DFT-r2SCAN predicts that Sc2S3 [C2/m] has a hole Frohlich coupling of 1.32, a hole polaron binding of 61 meV, a hole polaron mass of 0.86 m_e and a mean longitudinal polar phonon of 45 meV.
DFT-r2SCAN gives Pd4Ba3Ge4 [Immm, No. 71] a density of 7.11 g/cm³.
PET-OMat-S (machine-learned potential) predicts that Cu3CaGe [P4mm, No. 99] has a shear modulus (Hill average) of 29.50 GPa, a Young's modulus (Hill average) of 78.24 GPa, an elastic constant C11 of 122.8 GPa, an elastic constant C12 of 23.36 GPa, an elastic constant C13 of 69.02 GPa and an elastic constant C33 of 124.9 GPa.
DFT-r2SCAN predicts that CaFe4Sn6 [I-42m] has an elastic constant (C11) of 124 GPa, an elastic constant (C12) of 21.4 GPa, an elastic constant (C13) of 42.5 GPa, an elastic constant (C33) of 120 GPa, an elastic constant (C44) of 41.8 GPa and an elastic constant (C66) of 22.2 GPa.
DFT-r2SCAN predicts that ZnPtY [Cmcm, No. 63] has a states at the Fermi level per eV per atom of its element (Y 4d) of 0.69, a states at the Fermi level per eV per atom of its element (Pt 5d) of 0.13 and a states at the Fermi level per eV per atom of its element (Zn 3d) of 0.007.
DFT-PBEsol predicts that Sb substituting for Sn (site 2 of 4) in ZrMn6AlSn5 [P-6m2] (20% Sb) has a lattice constant a of 5.266 Å, a lattice constant c of 8.728 Å, a mean distance from the doped site to its 6 nearest neighbours of 2.615 Å and a change in volume per atom of -0.048 %.
DFT-r2SCAN gives Zn6Au5Ca3 [Pmmn, No. 59] a resistivity times mean free path along worst axis of 29.2 ×10⁻¹⁶ Ω m².
DFT-r2SCAN gives TiGa2MgO6 [R3, No. 146] a nearest neighbours (Ga–O) of 1.89 Å, a nearest neighbours (Ti–O) of 1.90 Å and a nearest neighbours (Mg–O) of 2.01 Å.
DFT-r2SCAN predicts that Co5MgY12 [Immm, No. 71] has a states at the Fermi level of 0.76 per eV per atom.
DFT-r2SCAN gives NiCu3Ru2W2 [Fmmm, No. 69] a volume of 13.0 Å³/atom.
DFT-r2SCAN gives PtPd2Mg4 [R-3m, No. 166] a states at Fermi level with spin-orbit coupling of 0.36 per eV per atom.
PBEsol+DMFT at 300 K with a fixed double counting gives FeB-type manganese monoboride [Pnma, No. 62] (double counting: fixed, bands: pbesol, kelvin: 300) a magnetic ions' share of the states at the poorer edge of the gap by DMFT, taken as 0 if there is no gap or a wide band sets it of 0.00 %.
r2SCAN+rVV10 predicts that RbTl2InBr6 [R-3] has an energy above hull of 49 meV/atom, a cohesive energy of 2.87 eV/atom, a density of 4.97 g/cm³ and a formation energy with spin-orbit coupling of -1.127 eV/atom.
HSE06 with spin–orbit coupling predicts that GaAgTeSe [Cc, No. 9] has a undoped Seebeck coefficient with scattering by density of states (600 K) of -995 μV/K and a undoped Seebeck coefficient with scattering by density of states (900 K) of -675 μV/K.
r2SCAN with spin–orbit coupling gives CrRb2Cl4F2 [Fmmm, No. 69] an orbital moments (spins along b, Cr) of -0.037 μB.
r2SCAN+rVV10 gives a face-centered cubic Pd(100)/orthorhombic SrGd2O4(001) stack (remark: this method failed a lab check: work of separation) a work of separation of 1.56 J/m².
WC gives the (110) surface of AgPtY2 [P4/mmm, No. 123] (film thickness 7.4 Å) (remark: doubtful: it includes the strain energy of another functional's geometry) a surface energy of 1.24 J/m2.
r2SCAN and r2SCAN+rVV10 gives Mg4CdTe5 [P3m1] a largest Pockels coefficient of 1.80 pm/V, a largest n3r of 22.4 pm/V and a largest n3r over the permittivity along the field of 2.91 pm/V.
DFT-r2SCAN gives lithium niobite [R3m, No. 160] a highest phonon frequency of 729 cm-1, a highest longitudinal phonon frequency at gamma of 729 cm-1, a mean phonon frequency of 390 cm-1, a Debye temperature of the mean phonon frequency of 748 K, a widest phonon gap of 6 cm-1 and a zero point energy of 72.5 meV/atom.
r2SCAN+U gives a configurationally random alloy of YAl0.375Ti0.625O3 [Pnma, No. 62] a formation energy of -3.63 eV/atom.
r2SCAN+rVV10 predicts that SnAl2InSe6 [C2/c, No. 15] has a states at the Fermi level per eV per atom of its element (In 5s) of 0.033, a states at the Fermi level per eV per atom of its element (In 5p) of 0.014, a states at the Fermi level per eV per atom of its element (Al 3p) of 0.065, a states at the Fermi level per eV per atom of its element (Sn 5s) of 0.60, a states at the Fermi level per eV per atom of its element (Sn 5p) of 0.040 and a states at the Fermi level per eV per atom of its element (Se 4p) of 0.21.
DFT-r2SCAN gives RhFe3Sb8 [P2/m, No. 10] a magnetic moment of 0.10 μB/atom.
r2SCAN+U shifted to the HSE06 gap gives CuCo2Fe3P6O24 [R3, No. 146] a refractive index at 589 nm (across c) of 2.67 and a refractive index at 589 nm (along c) of 2.70.
DFT-r2SCAN gives PtIrMg6Sr2 [Fm-3m, No. 225] a nearest neighbours (Mg–Ir) of 2.53 Å, a nearest neighbours (Mg–Pt) of 2.55 Å and a nearest neighbours (Sr–Mg) of 3.59 Å.
DFT-HSE06 gives the F_i-Zn_In complex in bixbyite indium oxide (remark: Zn_In–F_i(+1) can rearrange into a lower defect; Zn_In–F_i(0) can rearrange into a lower defect; the host may rearrange around Zn_In–F_i(0); Zn_In–F_i can rearrange into a lower defect) a transition level above valence band (+1/0) of 0.35 eV and a transition level below conduction band (+1/0) of 2.25 eV.
HSE06 with spin–orbit coupling gives electrons in Ir3Ge7 [Im-3m] a Seebeck coefficient at 300 K (doping 1e+18 per cm³) of 35 μV/K, a Seebeck coefficient at 300 K (doping 1e+19 per cm³) of 34 μV/K, a Seebeck coefficient at 300 K (doping 1e+20 per cm³) of 24 μV/K and a Seebeck coefficient at 300 K (doping 1e+21 per cm³) of -24 μV/K.
DFT-r2SCAN gives Ga3SnB4O12 [R32, No. 155] a gap slope with pressure of 1.8 meV/GPa, a computed gap slope with log volume of -0.32 eV, a computed least direct gap slope with log volume of -0.58 eV and a hydrostatic bulk modulus of 181 GPa.
r2SCAN+rVV10 with HSE06 band edges predicts that orthorhombic Si2CN4(100) on cubic Ca3BiN(110) has a valence offset (film less substrate) of -3.05 eV and a conduction offset (film less substrate) of 2.01 eV.
DFT-r2SCAN predicts that the (111) surface of Pd5Si2 [C2/c, No. 15] (remark: on (111), next to Pd) has a barrier to splitting adsorbed H2S in r2SCAN of 0.11 eV, an energy of H2S's fragments side by side in r2SCAN of -1.51 eV and a transition-state energy for splitting H2S in r2SCAN of -0.76 eV.
DFT-PBEsol predicts that Ni5Sn [P-62m, No. 189] has a density of states within about 0.2 eV of the Fermi level of 1.399 states/eV per atom, a spin polarisation near the Fermi level of -14.36 %, a shear modulus (Hill average) of 70.82 GPa, a Young's modulus (Hill average) of 190.2 GPa, an elastic constant C11 of 298.6 GPa and an elastic constant C12 of 167.3 GPa.
DFT-r2SCAN gives Ag3SiF7 [Cm, No. 8] (remark: signs depend on the cell's orientation) a second-harmonic coefficient (d33) of 3.39 pm/V, a second-harmonic coefficient (d13) of -2.90 pm/V, a second-harmonic coefficient (d12) of 1.01 pm/V, a second-harmonic coefficient (d11) of -1.00 pm/V, a second-harmonic coefficient (d31) of 0.35 pm/V and a second-harmonic coefficient (d32) of -0.21 pm/V.
r2SCAN with spin–orbit coupling predicts that valence-band holes in ordered AgTe0.5SeS0.5 [Cc, No. 9] (remark: The undoped crystal's own electrons and holes change the coefficient by 10 μV/K or more up to 10¹⁸ per cm³ at 600 K and up to 10¹⁹ at 900 K, and the second set's often at heavier doping and lower temperature too. Those values hang on the gap, and on giving electrons and holes the same relaxation time. r2SCAN usually makes a gap too narrow. HSE06 gives these bands a gap of 1.24 eV) has a Seebeck coefficient at 900 K (doping 1e+18 per cm³) of 123 μV/K, a Seebeck coefficient at 900 K (doping 1e+19 per cm³) of 450 μV/K, a Seebeck coefficient at 900 K (doping 1e+20 per cm³) of 311 μV/K and a Seebeck coefficient at 900 K (doping 1e+21 per cm³) of 134 μV/K.